At the PET-MAD-S 1.6 (machine-learned potential) level, LuIr2B2N [I4/mmm] shows a conventional cell volume of 145.6 Å³ and a number of atoms in the cell of 12. At the PET-OMat-S (machine-learned potential) level, Mo6CaS8 [R-3] shows a unit cell volume (hexagonal axes, Z = 3) of 842.8 Å³. According to PET-OMat-S (machine-learned potential), ordered SnS0.5Se0.5 [R-3m, no. 166] has a conventional cell volume (hexagonal axes) of 316.4 Å³ and a number of atoms in the cell of 12. At the SevenNet-l3i5 (machine-learned potential) level, α-ditantalum carbide [P-3m1, no. 164] shows a conventional cell volume of 42.10 Å³ and a number of atoms in the cell of 3. At the DFT-PBEsol level, S3 Sn2 Sr1 [I4/mmm, no. 139] shows a cell volume V of 297.9 Å³, a number of atoms in the cell of 12 and a volume per atom of 24.82 Å³. According to DFT (r2SCAN), Pb4 Pd1 Pt1 Sr2 [Amm2, no. 38] has a unit cell volume of 429.8 Å³ and a number of formula units Z of 2. According to DFT (r2SCAN), Mg1 Pd2 [Pnma, no. 62] has a volume of the conventional unit cell (Z = 4) of 183.2 Å³. At the DFT-PBEsol level, Rh5 Zn1 [Cmmm, no. 65] shows a unit cell volume (Z = 2) of 161.9 Å³.